DFT results

At the PBEsol+SOC level, PdNiPt4Fe6 (I4/mmm) (remark: another spin order may be lower) shows a total magnetic moment per formula unit of 19.63 Bohr magnetons.

At the HSE level, MoWTa3B5O20 (I41md) (remark: the magnetic order is undecided) shows a total magnetic moment per formula unit of 0.00 Bohr magnetons.

According to r²SCAN+U+rVV10, Fe4(C2O4)(PO4)2·2H2O (P21/c) has a total magnetic moment per formula unit of 0.00 Bohr magnetons.

At the HSE level, AgAu2Mn (I-4m2) (remark: other calculations of this phase find no net moment) shows a total magnetic moment per formula unit of 4.59 Bohr magnetons.

At the r²SCAN+rVV10 level, Ga2MgSiN4 (I-42m) shows a total magnetic moment per formula unit of 0.00 Bohr magnetons.

At the r²SCAN+rVV10 level, TaCoLiS3 (P3m1) shows a total magnetic moment per formula unit of 0.00 Bohr magnetons.

At the GGA-PBEsol level, copper(II) hexafluorotitanate (P-1) (remark: other calculations of this phase find no net moment) shows a total magnetic moment per formula unit of 1.00 Bohr magnetons.

At the r²SCAN level, tantalum monofluoride (P-1) shows a total magnetic moment per formula unit of 0.00 Bohr magnetons.

According to r²SCAN, GaFe6 (C2/m) has a total magnetic moment per formula unit of 15.30 Bohr magnetons.

According to r²SCAN, iridium diarsenide (Pa-3) has a total magnetic moment per formula unit of 0.00 Bohr magnetons.

At the GGA-PBE level, Re2La3O10 (C2/m) (remark: other calculations of this phase find no net moment) shows a total magnetic moment per formula unit of 0.81 Bohr magnetons.

According to optB88-vdW, CrMn4Ti3 (Im-3m) (remark: another spin order may be lower) has a total magnetic moment per formula unit of 0.89 Bohr magnetons.

At the r²SCAN level, AlI3Cl6 (C2/c) shows a total magnetic moment per formula unit of 0.00 Bohr magnetons.

At the GGA-PBEsol level, Hf11Sc3C13 (R-3m) shows a total magnetic moment per formula unit of 0.00 Bohr magnetons.

According to r²SCAN, W3Al2N6 (Cm) has a total magnetic moment per formula unit of 0.00 Bohr magnetons.

At the r²SCAN+U level, Mn7F16 (R-3) shows a total magnetic moment per formula unit of 0.00 Bohr magnetons.